{"formula": "FePdSe4", "sg": "C2/m", "case": "spins up-up-down", "xc": "MS1", "remark": "doubtful", "relative energy ΔE (FM start = 0) [meV per Fe atom]": 28.04}